First-principles data

Mg30CoCrO32 (P4/mmm) / r²SCAN+U / net magnetic moment: 5.00 μB per formula unit
Cr₃SnO₆ (No. 148) / r²SCAN+U / net magnetic moment: 0.00 μB per formula unit
Ru2FeSn (Fm-3m) / PBEsol / magnetic moment per formula unit: 4.10 μB
Li₉Zn₉Pb₂ (No. 82) / r2SCAN / total spin moment: 0.00 μB per formula unit
YZr₂N₃ (No. 139) / r2SCAN / net magnetic moment per formula unit: 0.00 μB
YGa3S6 (R3) / r2SCAN / total magnetic moment: 0.00 μB per formula unit
cupric molybdate (No. 63) / HISS (remark: other calculations of this phase find no net moment) / net magnetic moment: 1.00 μB per formula unit
Sc2AsSe (R-3m) / r2SCAN / magnetic moment: 0.00 μB/formula unit
SrZnFe(PO₄)₂ (No. 2) / r²SCAN+U / total spin moment: 0.00 μB per formula unit
WReS₃Se (No. 156) / r2SCAN (remark: another spin order may be lower) / magnetic moment: 0.84 μB/formula unit
Tl₂In (No. 139) / optB86b-vdW / total spin moment: 0.00 μB/formula unit
NaSr₂Ta₅O₁₀ (No. 11) / r2SCAN / magnetic moment: 0.00 μB per formula unit
CsMnF₄ (No. 189) / r²SCAN+U+rVV10 / net magnetic moment: 0.00 μB per formula unit
Y₃Ru (No. 62) / r2SCAN / magnetic moment per formula unit: 0.00 μB
Cs₃LiAu₄ (No. 59) / r2SCAN / magnetic moment: 0.00 μB per formula unit
caesium auride (No. 225) / r²SCAN+rVV10 / net magnetic moment per formula unit: 0.00 μB